First-principles data

Crystal, Symmetry, Functional, Magnetic moment per formula unit [μB]
BeMnS2, I-42d, mBEEF, 0.00
IrLiPt3Zn3, R-3m, r2SCAN meta-GGA, 0.00